DFT results

C7H4N2O2Se [P21]
functional: r2SCAN+rVV10
modulus of elasticity in shear: 5.7 GPa
tensile modulus: 15.0 GPa
ν: 0.32
crystallographic density D_x: 2.03 g/cm³
hydrostatic bulk modulus: 13.0 GPa
universal elastic anisotropy index: 2.6

Ag4Cu [I4/mmm]
functional: DFT (r2SCAN)
modulus of elasticity in shear: 32.7 GPa
tensile modulus: 89.3 GPa
ν: 0.37
crystallographic density D_x: 10.2 g/cm³
hydrostatic bulk modulus: 111 GPa
universal elastic anisotropy index: 1.2

C5H9LuN2O8 [C2221]
functional: r2SCAN+rVV10
modulus of elasticity in shear: 16.0 GPa
tensile modulus: 43.3 GPa
ν: 0.35
crystallographic density D_x: 2.69 g/cm³
hydrostatic bulk modulus: 46.1 GPa
universal elastic anisotropy index: 1.0

CoLu2O14S2Te2 [P-1]
functional: r2SCAN+U
modulus of elasticity in shear: 28.3 GPa
tensile modulus: 70.1 GPa
ν: 0.24
crystallographic density D_x: 5.31 g/cm³
hydrostatic bulk modulus: 38.4 GPa
universal elastic anisotropy index: 1.6

As2K2Ni [Cmcm]
functional: r2SCAN+rVV10
modulus of elasticity in shear: 15 GPa
tensile modulus: 38 GPa

Sr2Ir3ZnSi4 [P-4m2]
functional: DFT (r2SCAN)
modulus of elasticity in shear: 41.4 GPa
tensile modulus: 112 GPa
ν: 0.36
crystallographic density D_x: 8.63 g/cm³
hydrostatic bulk modulus: 130 GPa
universal elastic anisotropy index: 0.80

Bi6NbO12 [R-3]
functional: DFT (r2SCAN)
modulus of elasticity in shear: 30 GPa
tensile modulus: 80 GPa

Na3Sr2SbO6 [C2/m]
functional: DFT (r2SCAN)
modulus of elasticity in shear: 37.0 GPa
tensile modulus: 93.7 GPa
ν: 0.27
crystallographic density D_x: 4.41 g/cm³
hydrostatic bulk modulus: 63.2 GPa
universal elastic anisotropy index: 1.6

hexagonal ZnIn2S4 [P-3m1]
functional: r2SCAN+rVV10
modulus of elasticity in shear: 16 GPa
tensile modulus: 43 GPa

Au3CuSc2 [P4mm]
functional: DFT (r2SCAN)
modulus of elasticity in shear: 50.9 GPa
tensile modulus: 135 GPa
ν: 0.32
crystallographic density D_x: 11.8 g/cm³
hydrostatic bulk modulus: 126 GPa
universal elastic anisotropy index: 1.1

AcAlCa [P63/mmc]
functional: DFT (r2SCAN)
modulus of elasticity in shear: 23 GPa
tensile modulus: 57 GPa

antiperovskite Mn3RhN [Pm-3m]
functional: DFT (r2SCAN)
modulus of elasticity in shear: 93 GPa
tensile modulus: 233 GPa